DFT results

HSE06 with spin–orbit coupling predicts that holes in CdGa4Sb4S [R3m] has a thermopower at 900 K for a doping level of 1e+18 cm⁻³ of 298 μV/K, a thermopower at 900 K for a doping level of 1e+19 cm⁻³ of 270 μV/K and a thermopower at 900 K for a doping level of 1e+20 cm⁻³ of 131 μV/K. DFT (LDA) predicts that ordered Rb<sub>2</sub>S<sub>0.5</sub>Se<sub>0.5</sub> [No. 123] has a frequency of the lowest Γ-point optical mode (negative values denote imaginary frequencies) of 54.64 1/cm, an average high-frequency dielectric constant of 3.456, a directionally averaged long-wavelength refractive index of 1.859 and an extraordinary minus ordinary refractive index of 0.001.